Computed values

Formula; Symmetry; System; Functional; Remark; Result
gamma-eucryptite (AlLiSiO4); -; -; DFT-r2SCAN; -; "mean Li Bader volume 3.2 Å³; mean Al Bader volume 3.5 Å³; mean Si Bader volume 2.8 Å³; mean O Bader volume 17.8 Å³"
Bi2SnBa2; Cmc21, No. 36; recoil-free γ-ray resonance absorption by tin-119; r2SCAN+rVV10; -; "δ(Sn) relative to CaSnO3 or SnO2 2.47 mm/s; Sn quadrupole splitting 1.04 mm/s; main component Vzz of the EFG tensor at Sn -12.6 ×10²¹ V/m²; Sn quadrupolar asymmetry parameter ηQ 0.02"
Sr2NI(10-11)/Se(10-10) interface; -; -; r2SCAN+rVV10; -; "work of interfacial separation 0.52 J/m2; minimum distance across the interface d_min 1.79 Å; interfacial dipole energy -0.31 eV"
Li3NdSb2; P-3m1; -; DFT-HSE06; -; "intrinsic electrical conductivity in the a direction divided by the relaxation time at room temperature 0.35 ×10¹⁸ per Ω m s; intrinsic electrical conductivity in the a direction divided by the relaxation time at 600 K 1.8 ×10¹⁸ per Ω m s; intrinsic electrical conductivity in the a direction divided by the relaxation time at 900 K 4.4 ×10¹⁸ per Ω m s; intrinsic σ/τ along c at room temperature 0.83 ×10¹⁸ per Ω m s; intrinsic σ/τ along c at 600 K 4.0 ×10¹⁸ per Ω m s; intrinsic σ/τ along c at 900 K 8.2 ×10¹⁸ per Ω m s"
CoVTi; Cmcm, No. 63; -; DFT-r2SCAN; -; "unsigned quadrupole coupling constant (QCC) of V 2.12 MHz; highest-frequency V NQR line 0.434 MHz; main component Vzz of the EFG tensor at Co 1.23 ×10²¹ V/m²; Co quadrupolar asymmetry parameter ηQ 0.56; unsigned quadrupole coupling constant (QCC) of Co 12.5 MHz; highest-frequency Co NQR line 2.60 MHz"
NaSbP2S6; P21, No. 4; -; DFT-HSE06; -; "clamped-ion dielectric permittivity ε(∞) 5.22; optical index n 2.28; refractive index anisotropy (Δn) 0.123; normal-incidence reflectivity from ε∞ 0.153; αel 33.1 Å³ per formula unit"
CrCa2N3; P-1, No. 2; T = 300 K; DFT-r2SCAN; -; "wavenumber below which vibrational modes carry 50% of the heat current 87 cm-1; wavenumber below which vibrational modes carry 90% of the heat current 232 cm-1"
VCaRb2F6; Fm-3m, No. 225; -; r2SCAN+U; -; "electron DOS mass mde 0.50 m₀; effective density of states in the conduction band at room temperature 8.8e+18 cm^-3; CB1–CB2 separation within the CBM spin channel 1.21 eV; hole density-of-states effective mass 24 m₀; NV (300 K) 3e+21 cm^-3; VB1–VB2 splitting in the spin channel of the VBM 0.00 eV"
CuRh14Mg; P4/mmm, No. 123; -; DFT-r2SCAN; -; "Rh 4d orbital occupancy per atom 8.2; EF-referenced center of mass of the occupied Rh 4d partial DOS -2.93 eV; Cu 3d orbital occupancy per atom 9.7; EF-referenced center of mass of the occupied Cu 3d partial DOS -2.66 eV"
Al9Sc2Y; P4/mmm, No. 123; -; DFT-r2SCAN; metallic, and in good metals electrons carry most of the heat; "ratio of bulk to shear moduli (K/G) 1.17; speed of sound (longitudinal) 7.63 km/s; speed of sound (transverse waves) 4.82 km/s; average sound speed v_avg 5.30 km/s; θ_Debye 605 K; minimum lattice contribution to the thermal conductivity 1.4 W/mK"
Mg4CdSe5; R3m; -; G0W0 from r2SCAN; -; "minimum direct G0W0 band gap (r2SCAN starting point) 3.21 eV; lowest direct bandgap relative to the fundamental bandgap (one-shot GW from r2SCAN) 0.00 eV"
L10 PtCo; P4/mmm, No. 123; -; DFT-r2SCAN; -; "magnetic polarization (J = μ_0M) from r2SCAN 1.07 T; magnetic anisotropy field μ₀H_K calculated self-consistently with r²SCAN 9.4 T; (BH)max upper limit (r2SCAN, self-consistent) 227 kJ/m³; self-consistent magnetic hardness factor κ at the r2SCAN level 2.10"
Hf4Zr6Ga3Sb3; P-62m; -; DFT-PBEsol; -; formation energy -0.64 eV per atom
AlPtRuMn; F-43m, No. 216; -; DFT-r2SCAN; -; "Mn 3d orbital occupancy per atom 5.5; EF-referenced center of mass of the occupied Mn 3d partial DOS -2.91 eV; Ru 4d orbital occupancy per atom 7.6; EF-referenced center of mass of the occupied Ru 4d partial DOS -2.37 eV; Pt 5d orbital occupancy per atom 9.0; EF-referenced center of mass of the occupied Pt 5d partial DOS -4.31 eV"
lisitsynite (KSi2BO6); -; -; DFT-r2SCAN; signs depend on the cell's orientation; d14 coefficient for second-harmonic generation -0.14 pm/V
AuPd2Y5; I4/mcm, No. 140; -; DFT-r2SCAN; -; density of states at the Fermi level with spin-orbit coupling 0.84 per eV per atom